Within vdW-DF-C09, GaAlSe2 (space group P-6m2) is found to have a unit cell volume (8 atoms) of 196.6 Å³ and a volume per atom of 24.57 Å³.
Within HSE, Al3Ba2InO8 (space group P3, No. 143) is found to have a unit cell volume of 223.0 Å³, a number of formula units Z of 1 and a volume per atom of 15.93 Å³.
PbSe4SnTl2 (space group C2, No. 5) was studied in r2SCAN+rVV10, where its unit cell volume (Z = 2) equals 466.9 Å³.
Pd10ZnIn (space group C2/m) was studied in r²SCAN, where its unit cell volume equals 362.9 Å³ and its number of atoms in the cell equals 24.
BeN4P2 (space group I-4, No. 82) was studied in HSE, where its unit cell volume (Z = 2) equals 126.7 Å³ and its volume per atom equals 9.050 Å³.
BeCN2 (space group Cmc21, No. 36) was studied in HSE, where its unit cell volume (16 atoms) equals 120.2 Å³ and its volume per atom equals 7.510 Å³.
AgAl4Ca2Pd3 (space group P-4m2, No. 115) was studied in r²SCAN, where its unit cell volume (10 atoms) equals 193.3 Å³.
BeLiN (space group P4/nmm, No. 129) was studied in r²SCAN, where its unit cell volume equals 42.90 Å³, its number of atoms in the cell equals 6 and its volume per atom equals 7.150 Å³.
YNiHgSn2 (space group I-4m2) was studied in SCAN, where its unit cell volume (10 atoms) equals 220.4 Å³.
GeHfSiTi (space group Pm, No. 6) was studied in GGA-PBEsol, where its unit cell volume (8 atoms) equals 129.6 Å³.
MgZn7O8 (space group P3m1) was studied in MACE-MPA-0 (machine-learned potential), where its unit cell volume equals 198.0 Å³ and its number of formula units Z equals 1.
Within r²SCAN, As4Hf3O18Sn (space group C2/m, No. 12) is found to have a unit cell volume of 1439 Å³ and a number of formula units Z of 4.
Within GGA-PBEsol, Ag2BaMgO8P2 (space group P-3m1, No. 164) is found to have a unit cell volume of 173.0 Å³ and a number of formula units Z of 1.
Li2MgV4B10F2 (space group R-3m) was studied in r²SCAN, where its unit cell volume (hexagonal axes) equals 551.2 Å³ and its number of atoms in the cell equals 57.
Al2Li3 (space group R-3m, No. 166) was studied in r2SCAN+D4, where its unit cell volume (hexagonal axes) equals 240.3 Å³, its number of formula units Z equals 3 and its volume per atom equals 16.02 Å³.
Within GGA-PBEsol, AlO3Sc (space group P63/mmc, No. 194) is found to have a unit cell volume of 103.4 Å³ and a number of formula units Z of 2.
Within PBE0, Hg2S2Se3Zn3 (space group R3m, No. 160) is found to have a unit cell volume (hexagonal axes) of 725.3 Å³ and a number of formula units Z of 3.
Co5Cu (space group Pm, No. 6) was studied in GGA-PBEsol (remark: doubtful: it relaxed to a cell whose proportions differ from the given one's by over 8%), where its unit cell volume equals 62.88 Å³, its number of atoms in the cell equals 6 and its volume per atom equals 10.48 Å³.
CdTe2Zn (space group Pmn21, No. 31) was studied in PBE+D3, where its unit cell volume equals 249.7 Å³ and its number of formula units Z equals 2.
AlS (space group C2/m, No. 12) was studied in rVV10, where its unit cell volume (8 atoms) equals 178.8 Å³.
CdCu2S8Sn3 (space group R-3m, No. 166) was studied in r²SCAN, where its unit cell volume (hexagonal axes) equals 919.8 Å³ and its number of formula units Z equals 3.
Within PET-OMATPES (a learned potential that was trained on r2SCAN), at its own relaxed structure and not DFT's, Ir2S3 (space group Pbcn, No. 60) is found to have a unit cell volume (20 atoms) of 317.2 Å³.
Within r²SCAN, CoGa3 (space group Cmmm, No. 65) is found to have a unit cell volume of 124.6 Å³ and a number of atoms in the cell of 8.
CoRu2Si6 (space group P-3m1) was studied in SevenNet-l3i5 (machine-learned potential), where its unit cell volume equals 127.1 Å³ and its number of formula units Z equals 1.